Simulation summary

tetragonal Ru<sub>2</sub>Co<sub>2</sub>Ag intermetallic (space group I4mm, tetragonal) by PBEsol+DMFT -> γ 26.190 mJ/(mol K²)
trigonal HfTiO (hafnium titanium oxide) (space group P3m1, trigonal) by PBEsol+DMFT -> γ 2.352 mJ/(mol K²)
tetragonal TiGeTe (space group P4/nmm, tetragonal) by PBEsol+DMFT -> γ 1.590 mJ/(mol K²)
VWS3Se (space group No. 156), using the TaWS3Se cell parameters by PBEsol+DMFT -> γ 14.784 mJ/(mol K²)
monoclinic Ti<sub>6</sub>C<sub>3</sub>S<sub>2</sub> (space group C2/m, monoclinic), -1% biaxial strain in the (100) plane by PBEsol+DMFT -> γ 12.44 mJ/(mol K²)
tetragonal TaNb<sub>2</sub>Al intermetallic (space group P4/mmm, tetragonal) by PBEsol+DMFT -> γ 6.564 mJ/(mol K²)
tetragonal Os<sub>4</sub>FeGa<sub>5</sub> intermetallic (space group P4/mmm, tetragonal), +1.6% biaxial strain in the (110) plane by PBEsol+DMFT -> γ 31.55 mJ/(mol K²)
Mn2CoN (space group P-6m2) by PBEsol+DMFT -> γ 27.980 mJ/(mol K²)
monoclinic ZrNbSe<sub>4</sub> (zirconium niobium selenide) (space group P2/m, monoclinic), nanosheet, 2 layers by PBEsol+DMFT -> γ 6.936 mJ/(mol K²)
tetragonal TiTaSi (titanium tantalum silicide) (space group P4/nmm, tetragonal), (100) surface, 10.7 Å film by PBEsol+DMFT -> γ 7.704 mJ/(mol K²)
TcPdO4 (space group P21/c), -1.5% biaxial strain in the (001) plane by PBEsol+DMFT -> γ 13.248 mJ/(mol K²)
CoGaGe (cobalt gallium germanide), (110)-oriented slab, about 10 Å thick (on the ordered crystal's own axes) by PBEsol+DMFT -> γ 6.051 mJ/(mol K²)